Computed values

| Compound | Space group | Functional | Unit-cell volume [Å³] | Number of atoms in the cell |
|---|---|---|---|---|
| BaSb2O4 | P21 | r2SCAN | 316.4 | 14 |